Computed values

Te in place of Si at the interface of NiSi2(111) on Si(111), type B, 1.95×10¹⁴ per cm² | DFT (r2SCAN) (remark: an idealized interface; this method failed its lab check) | E(Si site, bulk NiSi₂) − E(main interface site): 2.01 eV
LaPt2 on 6H-SiC(0001) | r2SCAN with HSE06 band edges (remark: this method failed its lab check) | Schottky barrier height for electrons: 1.55 eV | Schottky barrier height for holes: 1.36 eV
Ca2Ir2Al3 in C2/m | DFT (r2SCAN) | optical absorption per unit volume of a small spherical particle in water between 400 and 700 nm: 21 μm²/μm³ | optical absorption per unit volume of a small spherical particle in water between 700 and 1350 nm: 6.4 μm²/μm³
GaN (gallium nitride), F on the N site paired with C on the Ga site | hybrid DFT (HSE06) | metastable (+/2+) CTL above the VBM: 2.97 eV | metastable (+/2+) CTL below the CBM: 0.23 eV | metastable (0/+) CTL above the VBM: 2.89 eV | metastable (0/+) CTL below the CBM: 0.31 eV
Ba₂SrS₃ in P-3m1, hole carriers | HSE06+SOC | thermopower at 900 K for a doping level of 1e+18 cm⁻³: 768 μV K⁻¹ | thermopower at 900 K for a doping level of 1e+19 cm⁻³: 570 μV K⁻¹ | thermopower at 900 K for a doping level of 1e+20 cm⁻³: 374 μV K⁻¹ | thermopower at 900 K for a doping level of 1e+21 cm⁻³: 196 μV K⁻¹
MgNi2Sn in Fm-3m, (111) surface, ending in Ni over Sn | DFT (r2SCAN) | vacuum work function: 4.40 eV
UNbC₂ in R-3m, compare: elements | RPBE | V_RPBE: 13.13 A^3/atom | ΔE_f (RPBE): -0.433 eV/atom | maximum local magnetic moment (RPBE): 0.48 μ_B
Cs2PbFeCl6 in Immm | r2SCAN+U+rVV10 | net magnetization: 0.00 μB/atom
Cr₂Ni₉Sb in P4/mmm | DFT (r2SCAN) | per-atom electron population of the occupied Sb(5p) states: 3.6 | normalized first moment of the occupied Sb 5p projected density of states about E_F: -5.48 eV
RbUCuS₃ in Cmcm, Pb on the Cu site, 1 in 6 | DFT (PBEsol) | average DOS within approximately ±0.4 eV of the Fermi level: 1.002 states/eV per atom | degree of spin polarisation around E_F: 88.71 % | net spin magnetisation per cell: 13 μ_B | largest single-site spin moment (m_max): 1.863 μ_B
hexagonal Rb₃Bi, electron transport | HSE06+SOC | thermopower at 300 K for a doping level of 1e+18 cm⁻³: -51 μV K⁻¹ | thermopower at 300 K for a doping level of 1e+19 cm⁻³: -55 μV K⁻¹
Zn2FeWO6 in P1 | r2SCAN+U | modulus of rigidity: 59.8 GPa | Young's modulus (Y): 159 GPa | transverse contraction ratio: 0.33 | density: 7.11 g/cc | modulus of hydrostatic compression: 155 GPa | universal anisotropy index A^U: 0.19
CaRuAsF in P4/nmm | DFT (r2SCAN) | unscreened plasma energy of the conduction electrons: 2.66 eV | minimum Drude plasma frequency over polarization directions: 0.16 eV | lowest plasmon frequency: 4.09 eV | spectral width of the transmission window above the plasmon: 0.00 eV | total solar absorptance of an opaque surface: 62 % | fraction of daylight transmitted by a 10-nm-thick film: 26 %
CsCl-type ErMg(100) on top of cubic LaCd(100) | r2SCAN+rVV10 | separation work: 2.22 J m-2 | shortest distance across the interface: 2.89 angstrom | contact potential difference Φ(film) − Φ(substrate): -0.835 eV
TaW₇ in Im-3m, at 600 K | DFT (r2SCAN) | frequency at 50% cumulative lattice thermal conductivity: 128 cm⁻¹ | frequency at 90% cumulative lattice thermal conductivity: 178 cm⁻¹
TaMnFeGe in F-43m, electron transport | r2SCAN+SOC (remark: The undoped crystal's own electrons and holes change the coefficient by 10 μV/K or more up to 10¹⁹ per cm³ at 600 K and up to 10²⁰ at 900 K, and the second set's often at heavier doping and lower temperature too. Those values, of which some even have their sign reversed, hang on the gap, and on giving electrons and holes the same relaxation time. HSE06 gives these bands a gap of 1.21 eV) | thermopower at 600 K for a doping level of 1e+18 cm⁻³: -145 μV K⁻¹ | thermopower at 600 K for a doping level of 1e+19 cm⁻³: -520 μV K⁻¹ | thermopower at 600 K for a doping level of 1e+20 cm⁻³: -353 μV K⁻¹ | thermopower at 600 K for a doping level of 1e+21 cm⁻³: -215 μV K⁻¹
BaInGaF6 in P3m1, Ba on In's site | hybrid DFT (HSE06) | (-/+) CTL above the VBM: 3.34 eV | (-/+) CTL below the CBM: 1.47 eV
Rb₃K₃Te₂F₂ in Fmmm | DFT (PBEsol) | orientationally averaged effective hole mass (harmonic average): 0.593 m_e | Voigt–Reuss–Hill shear modulus: 13.67 GPa | polycrystalline Young's modulus (Hill): 33.76 GPa | highest Γ-point phonon frequency of the simulation cell: 232.5 cm⁻¹ | Rb₃TeF–K₃TeF mixing energy (Pm-3m endmembers as reference): 7.183 meV/atom | Hill-averaged Poisson ratio: 0.235
Mo₂AlNi in Cmmm | PBEsol+SOC | largest single-site spin moment (m_max): 0.140 μ_B | maximum magnitude of the site-projected orbital moment: 0.006 μ_B
NiCuZnGa in F-43m | DFT (r2SCAN) (remark: metallic, and in good metals electrons carry most of the heat) | K/μ: 3.42 | longitudinal speed of sound: 4.95 km s⁻¹ | sound velocity v_T (shear mode): 2.27 km s⁻¹ | mean acoustic wave velocity: 2.56 km s⁻¹ | Debye characteristic temperature: 331 K | amorphous limit of the lattice thermal conductivity: 1.0 W m-1 K-1
Cu₂IrGa in F-43m | DFT (r2SCAN) (remark: elastically unstable) | density: 12.5 g/cc
InGa2P2Sb in Imm2, (010) surface, 8.2 Å film | mTASK | surface ionization potential (IP): 4.35 eV
LiCa₂SiN₃ in P2₁/c | hybrid DFT (HSE06) | computed smallest direct band-gap energy E_g,dir: 4.08 eV | computed fundamental gap including spin–orbit effects: 4.01 eV
CsRbS₂ in Imm2 | DFT (PBEsol) | K_0: 15 GPa